Crystal & Space group & Method & Result \\
\hline
Rh$_{4}$Y$_{4}$Ge$_{3}$ & C2/c & r²SCAN & hull distance 0.0 meV per atom; cohesion energy 5.56 eV/atom; electronic density of states at the Fermi level N(E$_{F}$) 0.42 per eV per atom; bare Sommerfeld coefficient 10.9 mJ/(mol K²); density 7.72 g/cm³ \\
CaAuInAl & Cmc21 & r²SCAN & hull distance 44 meV per atom; cohesion energy 3.49 eV/atom; electronic density of states at the Fermi level N(E$_{F}$) 0.28 per eV per atom; bare Sommerfeld coefficient 2.60 mJ/(mol K²); density 7.25 g/cm³; SOC-corrected formation energy -0.638 eV/atom \\
Bi$_{3}$Zn$_{2}$Ti$_{2}$La$_{4}$AsO$_{4}$ & Fmm2 & PBEsol+DMFT & Sommerfeld coefficient 28.58 mJ/(mol K²) \\
CoSc$_{2}$SiGe & C2/m & PBEsol+DMFT & Sommerfeld coefficient 8.280 mJ/(mol K²) \\